BiF3 (Imm2) / r2SCAN shifted to the HSE06 gap with spin–orbit coupling / absorption threshold for vertical transitions at α = 1 μm⁻¹: 5.80 eV / calculated absorption onset relative to the band gap: 0.16 eV / absorption threshold for vertical transitions at α = 10 μm⁻¹: 5.91 eV / direct-transition absorption coefficient α(589 nm): 0.00 per μm / theoretical maximum power conversion efficiency of a 0.5 μm thick solar cell from direct absorption: 0.0 %